First-principles data

Ba2ScRuO6 in Fm-3m was studied in HSE06 (remark: not the ground state), where its cell volume (Z = 4) equals 533.7 Å³ and its volume per atom equals 13.34 Å³.
RhGaS in Pmn21 was studied in AM05, where its unit-cell volume (Z = 2) equals 95.30 Å³.